Calculated properties

We ran r²SCAN on the monoclinic C2DyKO6(11-1) surface [C2/c, monoclinic] (top layer O (out of CO2), then CO (out of CO2) and K) and found that its surface formation energy is 0.6 J/m².
When La2Ge5 [Cmmm] is calculated with r²SCAN, the density of states at the Fermi energy is 0.29 per eV per atom.
When tetragonal AlBa2O6W [I4/mmm, tetragonal] is calculated with r²SCAN+U, the electron effective mass m_n* (density of states) is 2.4 m0, the conduction band effective density of states N_c at room temperature is 9.5e+19 cm^-3, the energy of the next same-spin conduction band above the lowest conduction band is 0.13 eV, the m_h* is 3.3 m0, the hole density-of-states effective mass is 3.4 m0 and the hole effective density of states (Nv) at room temperature is 1.6e+20 cm^-3.
When the (101) surface of ThAu2Si2 [I4/mmm] (ending in Th over Au) is calculated with r²SCAN, the work function Φ is 2.7 eV.
When valence-band holes in monoclinic B4Ba5F2O12Zn2 [C2/c, monoclinic] is calculated with HSE06 + spin-orbit coupling (remark: The holes are so heavy that they may hop rather than move in bands, which the calculation assumes), the thermopower S with 1e+18 carriers/cm³ at 600 K is 756 uV/K, the thermopower S with 1e+19 carriers/cm³ at 600 K is 558 uV/K, the thermopower S with 1e+20 carriers/cm³ at 600 K is 360 uV/K and the thermopower S with 1e+21 carriers/cm³ at 600 K is 162 uV/K.
When Au at the Pt position in rhombohedral NiPt3Se8 [R-3m, rhombohedral] (1 out of 12) is calculated with r²SCAN+rVV10, the energy of substitution is 1.8 eV.
We ran r²SCAN+U+rVV10 on triclinic Ag2Br6KV [P1, triclinic] and found that its energy above the ground-state hull is 51 meV/atom and its ρ is 4.62 g/cm^3.
When CaHgSiS4 [Ama2] is calculated with r²SCAN+rVV10, the formation enthalpy is -1.1 eV/atom.
When monoclinic O9P2Sr2V [Cc, monoclinic] is calculated with r²SCAN+U, the bulk modulus divided by modulus of rigidity is 1.87, the longitudinal acoustic velocity is 6.54 km s⁻¹, the transverse sound velocity is 3.65 km s⁻¹, the average sound velocity is 4.06 km s⁻¹, the Debye temperature θ_D is 528 K and the minimum lattice thermal conductivity is 1.5 W/m-K.
We ran r²SCAN+rVV10 on the cubic NdS (100)/orthorhombic GeSe (001) interface (remark: this method failed a lab check: work of separation) and found that its work per unit area to separate the interface into two free surfaces is 0.71 J/m².
We ran r²SCAN+rVV10 on monoclinic AuBr2Cl2K [C2/c, monoclinic] and found that its bulk modulus divided by modulus of rigidity is 2.51, its longitudinal acoustic velocity is 2.38 km s⁻¹, its transverse sound velocity is 1.21 km s⁻¹, its average sound velocity is 1.36 km s⁻¹, its Debye temperature θ_D is 132 K and its minimum lattice thermal conductivity is 0.29 W/m-K.
When F vacancy in Ba3AlF9 [Pnma] (site 4c at 0.36 0.25 0.65, in the growth that favours it most) is calculated with r²SCAN with HSE06 band edges, the energy of defect formation with the Fermi level at the gap centre is -0.97 eV.
When tetragonal Ag2S4W [I-42m, tetragonal] (uniaxial [100] strain of +1%) is calculated with rVV10, the average volume per atom is 25 A^3/atom.
We ran r²SCAN+U on monoclinic Ba2LaMoO6 [C2/m, monoclinic] and found that its critical temperature for antiferromagnetic order is 20 K, its mean-field estimate of the ordering temperature is 42 K, its paramagnetic Curie–Weiss temperature is -43 K, its magnon bandwidth is 22 meV, its maximum magnon velocity is 16 km s⁻¹ and its minimum spin-wave velocity is 1.7 km s⁻¹.
We ran GGA-PBEsol on tetragonal CeFe2P2 [I4/mmm, tetragonal] and found that its formation enthalpy is -1.1 eV/atom.
We ran r²SCAN on orthorhombic GaRu5Sc6 [Immm, orthorhombic] and found that its average imaginary part of the interband relative permittivity (800–2500 nm) is 45.
We ran r²SCAN on the (110) surface of Sc5Rh2In4 [Pbam] (ending in In over In and Rh and, on the other side, ending in In over Sc) and found that its mean surface energy γ is 1.38 J/m² and its mean tensile surface stress averaged over in-plane directions is 0.9 N/m.
When orthorhombic AlCa3Sb3 [Pnma, orthorhombic] is calculated with r²SCAN+rVV10, the root mean square displacement (RMSD) of Ca along the crystallographic a axis at 298 K is 0.109 Å, the root-mean-square displacement of calcium atoms along b at 298 K is 0.110 Å, the √⟨u_c²⟩ of Ca at 298 K is 0.113 Å, the root mean square displacement (RMSD) of Al along the crystallographic a axis at 298 K is 0.103 Å, the root-mean-square displacement of aluminum atoms along b at 298 K is 0.097 Å and the √⟨u_c²⟩ of Al at 298 K is 0.107 Å.
When monoclinic Cs2PuSe4Y [P2/m, monoclinic] is calculated with r²SCAN+rVV10, the saturation magnetisation μ_0M_s is 0.22 T.
When SrAl2SiO3N2 [P212121] is calculated with r²SCAN, the max. principal κ_L (300 K, BTE, r2SCAN) is 3.11 W/m-K.
When Co5Ga [C2/m] is calculated with GGA-PBEsol, the electron-phonon resistivity at 300 K is 6 μΩ-cm.
We ran r²SCAN on Sr4Rh3Zn [Pmm2] and found that its shortest Rh–Rh distance is 2.43 Å, its d_NN(Rh–Zn) is 2.47 Å, its d_NN(Sr–Rh) is 3.00 Å and its d_NN(Sr–Zn) is 3.18 Å.
When n-type carriers in zircon-type LaO4V is calculated with r²SCAN + spin-orbit coupling, the maximum PF/τ at room temperature is 4.5 ×10¹⁰ W/(m K² s), the maximum PF/τ at 600 K is 12 ×10¹⁰ W/(m K² s) and the maximum PF/τ at 900 K is 19 ×10¹⁰ W/(m K² s).
We ran r²SCAN + spin-orbit coupling on valence-band holes in triclinic Li2O7W2 [P-1, triclinic] (remark: The holes are so heavy that they may hop rather than move in bands, which the calculation assumes) and found that its maximum PF/τ at room temperature is 7.7 ×10¹⁰ W/(m K² s), its maximum PF/τ at 600 K is 8.8 ×10¹⁰ W/(m K² s) and its maximum PF/τ at 900 K is 9.1 ×10¹⁰ W/(m K² s).